Computed values

| Crystal | Symmetry | Functional | Result |
|---|---|---|---|
| Ho<sub>3</sub>AlC<sub>3</sub> | P3m1 | r2SCAN+D4 | cell volume (7 atoms) 126.9 Å³ |
| L21 HfNi<sub>2</sub>Ga | - | PBEsol | cell volume (16 atoms) 215.3 Å³ |